Within r2SCAN+rVV10, In3 Te4 Y1 (space group Pm-3m, #221) is found to have a net moment of 0.00 μB/formula unit.
Within r2SCAN+rVV10, F4 Ho1 Li1 (space group I4_1/a, #88) (remark: 4f moments left out) is found to have a net moment of 0.00 μB/formula unit.
Within r2SCAN+rVV10, Cu1 Hg2 In1 Se4 (space group Cm, #8) is found to have a net moment of 0.00 μB/formula unit.
B19 TiPt was studied in AM05, where its net moment equals 0.00 μB/formula unit.
Within r2SCAN, Mn2 O6 Ti1 (space group P4_2/mnm, #136) is found to have a net moment of 0.00 μB/formula unit.
Cl3 Rb1 Sn1 (space group Pnma, #62) was studied in r2SCAN+rVV10, where its net moment equals 0.00 μB/formula unit.
LiPdCoF6 (space group P42nm) was studied in r2SCAN (remark: other calculations of this phase find no net moment), where its net moment equals 2.00 μB/formula unit.
Within r2SCAN, As1 Ba2 Cl1 (space group Pnma, #62) is found to have a net moment of 0.00 μB/formula unit.
In1 O6 Sr2 Ta1 (space group Fm-3m, #225) was studied in HSE06, where its net moment equals 0.00 μB/formula unit.
Within r2SCAN, Ga2ZrO5 (space group Pnma) is found to have a net moment of 0.00 μB/formula unit.
Within r2SCAN, Ti2Nb4HgSn (space group Pmmm) is found to have a net moment of 0.00 μB/formula unit.
Within r2SCAN, Co1 Sn1 Ta1 W1 (space group I4/mmm, #139) is found to have a net moment of 0.00 μB/formula unit.
Within r2SCAN, Fe1 Tc1 Zr2 (space group Fm-3m, #225) (remark: the magnetic order is undecided) is found to have a net moment of 0.00 μB/formula unit.
Br7 S1 Tl1 (space group R3, #146) was studied in r2SCAN+rVV10, where its net moment equals 0.00 μB/formula unit.
Fe3 Si5 Yb2 (space group P4/mnc, #128) was studied in r2SCAN, where its net moment equals 0.66 μB/formula unit.
Within r2SCAN+rVV10, Mg1 S2 (space group Pnnm, #58) is found to have a net moment of 0.00 μB/formula unit.
Within r2SCAN, UO3 (space group Pm-3m) is found to have a net moment of 0.00 μB/formula unit.
Within HSE06, Ga2 In1 Lu1 O6 (space group P-3m1, #164) is found to have a net moment of 0.00 μB/formula unit.
TiIn2Bi2As (space group P-6m2) was studied in PBE+D3(BJ) (remark: not the ground state), where its net moment equals 1.08 μB/formula unit.
Cr2 O6 V1 (space group P4_2/mnm, #136) was studied in r2SCAN, where its net moment equals 5.00 μB/formula unit.
As1 K1 Ni2 Sn1 (space group P3m1, #156) was studied in r2SCAN, where its net moment equals 0.00 μB/formula unit.
Within r2SCAN, Sc7HfO4N4 (space group Cmmm) is found to have a net moment of 0.00 μB/formula unit.
Within PBEsol, Ca4 Fe2 Hg3 O10 (space group R-3m, #166) is found to have a net moment of 0.00 μB/formula unit.
pseudobrookite-type Ga2TiO5 was studied in r2SCAN, where its net moment equals 0.00 μB/formula unit.
Within PBEsol, Mo4 Ru6 Sc5 (space group I4/mmm, #139) is found to have a net moment of 0.00 μB/formula unit.
Hf1 S1 Se2 (space group P-1, #2) was studied in rev-vdW-DF2, where its net moment equals 0.00 μB/formula unit.
Within PBE, Cr1 N2 Ti1 (space group R-3m, #166) is found to have a net moment of 2.05 μB/formula unit.
G-phase Zr6Co7Al16 was studied in r2SCAN, where its net moment equals 7.31 μB/formula unit.
columbite-type NiV2O6 was studied in r2SCAN+U (remark: the magnetic order is undecided), where its net moment equals 2.00 μB/formula unit.
Within r2SCAN, Cl2 Cu3 O4 Sr2 (space group I4/mmm, #139) (remark: the magnetic order is undecided) is found to have a net moment of 1.00 μB/formula unit.
Mn2 Sn2 Sr1 (space group I4/mmm, #139) was studied in SCAN+rVV10, where its net moment equals 0.00 μB/formula unit.
C1 Hf3 (space group P6_3/mmc, #194) was studied in r2SCAN, where its net moment equals 0.00 μB/formula unit.